DFT results

crystal & space group & functional & result \\
\hline
ScSbSe₃ & P2₁/c & r²SCAN+rVV10 & volume of the unit cell (Z = 4) 544.6 Å³; volume per atom 27.23 Å³ \\
NdCoSi₃ & I4mm & r2SCAN meta-GGA & volume of the unit cell (Z = 2) 162.3 Å³ \\
Y3AlN & Cmcm & PET-MAD-S 1.6 (machine-learned potential) & volume of the unit cell (Z = 4) 443.5 Å³; volume per atom 22.17 Å³ \\
FeRu₃Zn₂Ge₂ & I4mm & PET-OMat-S (machine-learned potential) & volume of the unit cell 218.9 Å³; number of atoms in the cell 16; volume per atom 13.68 Å³ \\
La₂SnTe & R3̄m & r2SCAN meta-GGA & volume of the unit cell (hexagonal axes) 427.4 Å³; number of atoms in the cell 12; volume per atom 35.62 Å³ \\
SnGe3Se2Te2 & C2/m & MACE-MPA-0 (machine-learned potential) & volume of the unit cell 416.3 Å³; number of atoms in the cell 16; volume per atom 26.02 Å³ \\
Sc₃BC₃ & P4/mmm & r²SCAN+rVV10 & volume of the unit cell (7 atoms) 85.70 Å³ \\
ScNb2C2P & P63/mmc & r2SCAN meta-GGA & volume of the unit cell (12 atoms) 158.5 Å³ \\